With r2SCAN+rVV10, we obtain for a freestanding sheet of chromium sulfide chloride (parallel bilayer, Cl-on-Cr stacking) a unit-cell parameter a of 3.420 Å, a mean nearest-neighbour (NN) spacing of 2.379 Å, an out-of-plane distance between the outermost atoms of 8.641 Å and a vertical separation of the two layer centers of 5.906 Å.
With r2SCAN, we obtain for Y substituting for Ba in cubic barium lutetium tantalate (space group Fm-3m) (1-in-8 replacement) a unit-cell parameter a of 8.364 Å and a change in average atomic volume of -0.752 %.
Calculations on S substituting for Te (site 1 of 5) in Cd5Zn2Se2Te5 (space group R3m) (1 in 15) with PBEsol yield a unit-cell parameter a of 4.385 Å, a c lattice constant of 75.53 Å, a mean dopant–neighbour distance over the 4 closest atoms of 2.529 Å and a change in average atomic volume of -1.548 %.
With HSE06+D3, we obtain for Pb2O3 (space group P21/c) a unit-cell parameter a of 7.516 Å, a lattice constant b of 5.595 Å, a c lattice constant of 7.761 Å and a crystallographic angle β of 113.08 deg.
Calculations on rhombohedral Bi2 Hf1 O6 Sr1 (space group R3) (at p = 3 GPa) with HSE06 yield a unit-cell parameter a of 5.969 Å, a c lattice constant of 14.83 Å, a mass density of 8.495 g/cm³, a mean nearest-neighbour (NN) spacing of 2.158 Å, a min. O–1NN distance of 2.041 Å and a longest O bond length in the first coordination shell of 2.408 Å.
Calculations on cubic europium hexaboride (space group Pm-3m) with r2SCAN+rVV10 yield a unit-cell parameter a of 4.145 Å. Experimentally, it has a = 4.175 Å (CaB6 type).
With r2SCAN+D3(BJ), we obtain for hexagonal S1 Te1 Ti1 (space group P-6m2) (at p = 1.5 GPa) a unit-cell parameter a of 3.463 Å, a c lattice constant of 12.71 Å, a mass density of 5.222 g/cm³, a mean nearest-neighbour (NN) spacing of 2.603 Å, a min. S–1NN distance of 2.473 Å and a longest S bond length in the first coordination shell of 2.473 Å.
With r2SCAN, we obtain for hexagonal Au1 Zn4 Zr1 (space group P6/mmm) a unit-cell parameter a of 4.294 Å, a c lattice constant of 6.001 Å, a mass density of 9.526 g/cm³ and a mean nearest-neighbour (NN) spacing of 2.619 Å.